Simulation summary

## hexagonal Sc$_6$ZnP$_2$ (P$\bar{6}$2m, hexagonal)
r²SCAN results
magnetic moment: 0.69 μB per atom

## HgO (P63/mmc)
r2SCAN+D4 results
magnetic moment: 0.00 μB per atom

## Fe14AlSi (Cmmm)
GGA-PBEsol results
magnetic moment: 1.65 μB per atom

## tetragonal Mn$_4$Al$_3$Si (P4/mmm, tetragonal)
GGA-PBEsol results
magnetic moment: 0.76 μB per atom

## monoclinic HgIn$_2$S$_3$I$_2$ (C2, monoclinic)
r2SCAN+rVV10 results
magnetic moment: 0.00 μB per atom

## YCoBi2 (P4/nmm)
EV93 results
magnetic moment: 0.24 μB per atom

## tetragonal MnNi$_4$ (I4/m, tetragonal)
r²SCAN results
magnetic moment: 1.29 μB per atom
expt.: Ni0.8Mn0.2 (alloy): saturation moment per atom = 0.43 μB (96 K, at elevated temperature, not extrapolated to 0 K, magnetization)

## tetragonal Lu$_2$Mg$_3$Ti$_2$GeO$_{12}$ (I4$_1$/acd, tetragonal)
r²SCAN results
magnetic moment: 0.00 μB per atom

## 2H-molybdenum ditelluride
r2SCANh results
magnetic moment: 0.00 μB per atom

## orthorhombic TiCoNi$_2$ (Amm2, orthorhombic)
r²SCAN results
magnetic moment: 0.23 μB per atom

## trigonal Ca$_3$FeNb$_2$O$_9$ (P$\bar{3}$m1, trigonal), external pressure of 12 GPa
r²SCAN results
magnetic moment: 0.27 μB per atom

## orthorhombic V$_2$RuRh (Amm2, orthorhombic)
r²SCAN results
magnetic moment: 0.05 μB per atom